Simulation summary

[r²SCAN+rVV10] LiMg2AlTeSe3 (P-3m1): calculated band gap = 2.4 eV
[r²SCAN+rVV10] Cs3AlAs2 (P21/c), (10-1) surface, ending in Cs over Cs and 2 Cs: energy of the lowest unoccupied surface state below the CBM = 0.29 eV, mean in-plane tensile surface stress = 0.3 N/m
[r2SCAN meta-GGA] BaCu2Zn5 (Immm): 5p-projected electron count per Ba site in the occupied bands = 6.0, DOS-weighted average of E − E_F over occupied Ba 5p states = -13.42 eV, 3d-projected electron count per Cu site in the occupied bands = 9.8, DOS-weighted average of E − E_F over occupied Cu 3d states = -3.29 eV, 3d-projected electron count per Zn site in the occupied bands = 10, DOS-weighted average of E − E_F over occupied Zn 3d states = -7.34 eV
[r2SCAN meta-GGA] Ba4InSbO8 (Cmmm): electron effective mass along the b axis = 0.42 m_0, conduction-band effective mass along a = 0.43 m_0, effective electron mass in the c direction = 0.43 m_0